r2SCAN meta-GGA predicts that GaGeHo (#194) has a conventional cell volume (Z = 2) of 120.3 Å³.

r2SCAN meta-GGA predicts that Zr2TiMoSb2 (P-4m2) has a conventional cell volume (Z = 1) of 121.0 Å³ and a volume per atom of 20.17 Å³.

PET-MAD-S 1.6 (machine-learned potential) gives InLi3Nb4Ru8 (#221) a conventional cell volume of 234.1 Å³ and a number of formula units Z of 1.

MACE-MPA-0 (machine-learned potential) predicts that La2Mg2OSb2 (#139) has a conventional cell volume of 334.4 Å³ and a number of atoms in the cell of 14.

SevenNet-0 (machine-learned potential) gives Ba2NbTiO6 (P4/mmm) a conventional cell volume (10 atoms) of 137.9 Å³ and a volume per atom of 13.79 Å³.

r2SCAN+rVV10 gives LaNiSb (#194) a conventional cell volume (6 atoms) of 141.1 Å³.

r2SCAN+rVV10 gives K3SmTb2Te6 (C2/m) a conventional cell volume (24 atoms) of 848.6 Å³.

r2SCAN+rVV10 predicts that Se2SnTe2Zr (#156) has a conventional cell volume (6 atoms) of 173.6 Å³.